According to OFR2, SrPdSn3 (space group I4mm) has a unit cell volume of 257.7 Å³, a number of formula units Z of 2 and a volume per atom of 25.77 Å³.